Calculations on RuRhZnSi (F-43m) with r2SCAN yield a CIELAB lightness L* of 72, a redness (a*) of -3, a b* of -2 and a CIELAB chroma C* of 4.
Calculations on Mn2BiSb3 (Fmm2) with HSE06 yield a calculated energy gap of 0.00 eV.
Calculations on Np2PH2Se (P-3m1) with r2SCAN yield a closest Np–H contact distance of 2.27 Å, a closest Np–P contact distance of 2.86 Å and a closest H–Se contact distance of 2.99 Å.
With EV93, we obtain for Mg2Zn3Se2Te3 (R3m) a calculated energy gap of 1.25 eV.